DFT results

At the r²SCAN+SOC level, KBiTi₂O₆ [Fm3̄m, No. 225] shows a volume of the unit cell of 472.4 Å³ and a number of atoms in the cell of 40.
At the PET-OMat-S (machine-learned potential) level, ordered In₀.₄Ga₀.₆Sb [R3m, No. 160] shows a volume of the unit cell (hexagonal axes, 30 atoms) of 980.4 Å³.
At the PBE level, C₃Si [P4̄m2, No. 115] shows a volume of the unit cell of 32.41 Å³ and a number of formula units Z of 1.
At the r²SCANh level, Al32SnGe15S16 [P-4] shows a volume of the unit cell of 1405 Å³, a number of atoms in the cell of 64 and a volume per atom of 21.96 Å³.
According to r²SCAN, FeRuP [P4/nmm] has a volume of the unit cell of 73.56 Å³, a number of atoms in the cell of 6 and a volume per atom of 12.26 Å³.
At the HSE06+D3 level, Tl2SnS3 [C2/m] shows a volume of the unit cell (24 atoms) of 628.8 Å³.
According to r²SCAN, V2Si [I4/mcm] has a volume of the unit cell of 157.3 Å³ and a number of formula units Z of 4.
At the PBEsol level, Li₂PdCu₂ [R3̄m, No. 166] shows a volume of the unit cell (hexagonal axes) of 190.3 Å³, a number of atoms in the cell of 15 and a volume per atom of 12.69 Å³.
At the PBE level, BaHfGeCl [R3m] shows a volume of the unit cell (hexagonal axes, Z = 3) of 328.5 Å³ and a volume per atom of 27.38 Å³.
According to PBE0, rhombohedral Bi₂Te₃ [R3̄m, No. 166] has a volume of the unit cell (hexagonal axes) of 545.9 Å³ and a number of formula units Z of 3.
At the r²SCAN+rVV10 level, Cs₂Sn₂BrCl₅ [Cm, No. 8] shows a volume of the unit cell of 661.8 Å³ and a number of atoms in the cell of 20.
According to LDA, CdHg₂Te₃ [Cmc2₁, No. 36] has a volume of the unit cell of 807.2 Å³ and a number of formula units Z of 4.
At the PBEsol level, Rb6Au4BrCl [I4/mmm] shows a volume of the unit cell (24 atoms) of 777.6 Å³.
According to r²SCAN+rVV10, Ti₂SSeTe₂ [Pm, No. 6] has a volume of the unit cell of 145.1 Å³, a number of formula units Z of 1 and a volume per atom of 24.18 Å³.
According to r²SCAN, Ti₄C₃O [Pm3̄m, No. 221] has a volume of the unit cell (8 atoms) of 80.05 Å³ and a volume per atom of 10.01 Å³.
At the PET-OMat-S (machine-learned potential) level, GeBiSbSe4 [I-4m2] shows a volume of the unit cell (14 atoms) of 384.1 Å³.
According to r²SCAN, CsAu₂P [Cmcm, No. 63] has a volume of the unit cell (Z = 4) of 505.5 Å³ and a volume per atom of 31.59 Å³.
At the r²SCAN level, VO2F [Pmna] shows a volume of the unit cell of 225.8 Å³ and a number of atoms in the cell of 16.
At the HSE06+D3(BJ) level, Sc₂CF₂ [R3̄m, No. 166] shows a volume of the unit cell (hexagonal axes) of 190.3 Å³ and a number of atoms in the cell of 15.
At the r²SCAN level, ScMgCu₄Sn₂ [P4/mmm, No. 123] shows a volume of the unit cell (8 atoms) of 128.2 Å³.
According to r²SCAN, KTaN₂ [I4̄2d, No. 122] has a volume of the unit cell (16 atoms) of 293.6 Å³.
At the PET-OMat-S (machine-learned potential) level, W [Fm-3m] shows a volume of the unit cell (4 atoms) of 65.89 Å³.
At the LDA level, BaPb₂ [P3̄m1, No. 164] shows a volume of the unit cell of 105.5 Å³ and a number of atoms in the cell of 3.
According to r²SCAN, Nb5Mn [P4/mmm] has a volume of the unit cell of 100.3 Å³ and a number of formula units Z of 1.
According to PBE, AlGaNP [Pm] has a volume of the unit cell (24 atoms) of 377.6 Å³.
At the r²SCAN level, Sc₃MgCo₂ [P4/mmm, No. 123] shows a volume of the unit cell of 110.2 Å³ and a number of formula units Z of 1.
At the SCAN+rVV10 level, Sb₂Te₃ [P3̄m1, No. 164] shows a volume of the unit cell (5 atoms) of 166.5 Å³.
At the r²SCAN level, antiperovskite Mn₃SnN shows a volume of the unit cell (Z = 1) of 68.25 Å³.
According to rev-vdW-DF2, GaBN₂ [P6̄2m, No. 189] has a volume of the unit cell (Z = 3) of 138.0 Å³.
According to r²SCAN, Y₃Ir₂ [R3̄, No. 148] has a volume of the unit cell (hexagonal axes) of 1054 Å³ and a number of formula units Z of 9.
According to r²SCAN+U, Li3Fe2RhO6 [C2/m] has a volume of the unit cell of 219.8 Å³ and a number of formula units Z of 2.
According to r²SCAN, NiCrSbO₆ [P4₂nm, No. 102] has a volume of the unit cell (18 atoms) of 181.8 Å³.